Computed values

GaB₅N₄P₂ (Cm, No. 8) | GFN1-xTB (tight binding) | conventional cell volume (Z = 2) 301.4 Å³
Sr₄PdCu₃ (Pmm2, No. 25) | BEEF-vdW | conventional cell volume (Z = 1) 233.5 Å³
hexagonal Ge2Sb2Te5 (P-3m1) | r2SCAN+D4 | conventional cell volume 276.5 Å³ | number of formula units Z 1
Ti4Ta2Mo (P-1) | DFT (r2SCAN) | conventional cell volume (Z = 1) 119.9 Å³